Computed values

1. ScAs(100) on top of α-W(100), coincidence cell 3: r2SCAN+rVV10 work of separation 3.00 J/m², shortest distance across 2.51 Å, contact potential -0.167 eV
2. PdCoO2(0001) on top of Mo(111), coincidence cell 3: r2SCAN+rVV10 work of separation 5.08 J/m², shortest distance across 2.39 Å, contact potential 0.295 eV
3. V(110)/TiN(110) (rock salt type) stack: r2SCAN+rVV10 work of separation 4.47 J/m², work of adhesion (at most twice the metal's surface energy) 4.47 J/m², contact angle 58 degrees, spacing 1.40 Å
4. F-43m AlSb(100) on F-43m YNiSb(100), fit 3: r2SCAN+rVV10 work of separation 1.92 J/m², shortest distance across 2.59 Å, interface dipole 1.14 eV
5. Cmcm SrSn(010) on R-3 BaSnF6(01-12), fit 2: r2SCAN+rVV10 (remark: this method failed a lab check: work of separation) work of separation 1.64 J/m²
6. CaS(100) on top of SrO(100): r2SCAN+rVV10 work of separation 0.450 J/m², shortest distance across 2.30 Å, interface dipole 0.976 eV
7. Ru(0001)/TiN(001) (rock salt type) stack: r2SCAN+rVV10 work of separation 2.82 J/m², work of adhesion (at most twice the metal's surface energy) 2.82 J/m², contact angle 98 degrees, spacing 2.16 Å
8. Bi2In4S9(001) on top of Sr3P4(010): r2SCAN+rVV10 work of separation 0.87 J/m², shortest distance across 2.59 Å, interface dipole 1.28 eV
9. CsGeI3(11-20) on top of tetragonal BaTiO3(100): r2SCAN+rVV10 work of separation 0.215 J/m², shortest distance across 2.93 Å, interface dipole -0.499 eV
10. In(101)/Mo-terminated Mo3Si(001) (A15 type) stack: r2SCAN+rVV10 work of separation 2.53 J/m², work of adhesion (at most twice the metal's surface energy) 1.03 J/m², contact angle 0 degrees, spacing 1.61 Å
11. BaAgP(11-20) on top of BaF2(111), coincidence cell 2: r2SCAN+rVV10 work of separation 0.662 J/m², shortest distance across 2.34 Å, interface dipole 0.266 eV
12. Ni5Ge3(100) on top of NdSb(100): r2SCAN+rVV10 work of separation 2.25 J/m², shortest distance across 2.45 Å, contact potential 0.85 eV